Computed values

## Hf6InN (space group R-3)
r²SCAN results
conventional cell volume (hexagonal axes, 24 atoms): 471.4 Å³
volume per atom: 19.64 Å³

## SnCaK2O4 (space group P2/m)
GGA-PBEsol results
unit cell volume: 118.1 Å³
number of atoms in the cell: 8

## CoTi (space group P-6m2)
GGA-PBEsol results
unit cell volume (Z = 1): 25.88 Å³

## Au2Ca4Ge (space group R-3m)
GGA-PBEsol results
unit-cell volume (hexagonal axes): 541.8 Å³
number of formula units Z: 3